DFT results

formula  space group  case  functional  holes' conductivity mass on HSE06's bands [mₑ]
palladium dioxide  P-3m1  carriers: holes  a thermal average over PBEsol's bands (fitted to HSE06's)  2.371
Th3As4  I-43d  carriers: holes  a thermal average over PBEsol's bands (fitted to HSE06's, with spin-orbit coupling)  0.483